We ran HSE06 + spin-orbit coupling on hole carriers in Cu3Se2TaTe2 (space group Cmm2) and found that its S (300 K, doping 1e+18 cm⁻³) is 391 μV/K, its S (300 K, doping 1e+19 cm⁻³) is 201 μV/K, its S (300 K, doping 1e+20 cm⁻³) is 65 μV/K and its S (300 K, doping 1e+21 cm⁻³) is 40 μV/K.

We ran r²SCAN + spin-orbit coupling on electron transport in niobium oxytrifluoride (space group Cmcm) and found that its S (300 K, doping 1e+18 cm⁻³) is -572 μV/K, its S (300 K, doping 1e+19 cm⁻³) is -374 μV/K, its S (300 K, doping 1e+20 cm⁻³) is -183 μV/K and its S (300 K, doping 1e+21 cm⁻³) is -34 μV/K.

We ran r²SCAN + spin-orbit coupling on electrons in CdSiAsP (space group I212121) and found that its S (300 K, doping 1e+18 cm⁻³) is -380 μV/K, its S (300 K, doping 1e+19 cm⁻³) is -206 μV/K, its S (300 K, doping 1e+20 cm⁻³) is -93 μV/K and its S (300 K, doping 1e+21 cm⁻³) is -41 μV/K.

When hole carriers in BeSe2Zn (space group I-42d) is calculated with r²SCAN + spin-orbit coupling, the S (300 K, doping 1e+18 cm⁻³) is 498 μV/K, the S (300 K, doping 1e+19 cm⁻³) is 304 μV/K, the S (300 K, doping 1e+20 cm⁻³) is 133 μV/K and the S (300 K, doping 1e+21 cm⁻³) is 46 μV/K.

We ran r²SCAN + spin-orbit coupling on electron transport in CaCuS2ScSe (space group Cmcm) (remark: The undoped crystal's own electrons and holes change the coefficient by 10 μV/K or more up to 10¹⁸ per cm³ at 900 K, and the second set's often at heavier doping and lower temperature too. Those values hang on the gap, and on giving electrons and holes the same relaxation time. r2SCAN usually makes a gap too narrow. HSE06 gives these bands a gap of 1.64 eV) and found that its S (300 K, doping 1e+18 cm⁻³) is -521 μV/K, its S (300 K, doping 1e+19 cm⁻³) is -325 μV/K, its S (300 K, doping 1e+20 cm⁻³) is -146 μV/K and its S (300 K, doping 1e+21 cm⁻³) is -44 μV/K.

We ran HSE06 + spin-orbit coupling on electrons in B2 ScIr (space group Pm-3m) and found that its S (300 K, doping 1e+18 cm⁻³) is 15 μV/K, its S (300 K, doping 1e+19 cm⁻³) is 15 μV/K, its S (300 K, doping 1e+20 cm⁻³) is 16 μV/K and its S (300 K, doping 1e+21 cm⁻³) is -19 μV/K.

We ran HSE06 + spin-orbit coupling on holes in Ni3Ga7 (space group Im-3m) and found that its S (300 K, doping 1e+18 cm⁻³) is -3 μV/K, its S (300 K, doping 1e+19 cm⁻³) is -3 μV/K, its S (300 K, doping 1e+20 cm⁻³) is -3 μV/K and its S (300 K, doping 1e+21 cm⁻³) is 0 μV/K.

When electron transport in Ba6S3Se2Te (space group C2/m) is calculated with HSE06 + spin-orbit coupling, the S (300 K, doping 1e+18 cm⁻³) is -495 μV/K, the S (300 K, doping 1e+19 cm⁻³) is -300 μV/K, the S (300 K, doping 1e+20 cm⁻³) is -126 μV/K and the S (300 K, doping 1e+21 cm⁻³) is -30 μV/K.

We ran HSE06 + spin-orbit coupling on electron transport in B2BaH11N (space group Pnma) and found that its S (300 K, doping 1e+18 cm⁻³) is -666 μV/K, its S (300 K, doping 1e+19 cm⁻³) is -468 μV/K, its S (300 K, doping 1e+20 cm⁻³) is -274 μV/K and its S (300 K, doping 1e+21 cm⁻³) is -97 μV/K.

We ran HSE06 + spin-orbit coupling on hole carriers in AsCa2 (space group I4/mmm) and found that its S (300 K, doping 1e+18 cm⁻³) is 661 μV/K, its S (300 K, doping 1e+19 cm⁻³) is 478 μV/K, its S (300 K, doping 1e+20 cm⁻³) is 281 μV/K and its S (300 K, doping 1e+21 cm⁻³) is 86 μV/K.

When electron transport in zinc citrate dihydrate (space group P-1) is calculated with r²SCAN + spin-orbit coupling (remark: The electrons are so heavy that they may hop rather than move in bands, which the calculation assumes), the S (300 K, doping 1e+18 cm⁻³) is -736 μV/K, the S (300 K, doping 1e+19 cm⁻³) is -538 μV/K, the S (300 K, doping 1e+20 cm⁻³) is -339 μV/K and the S (300 K, doping 1e+21 cm⁻³) is -135 μV/K.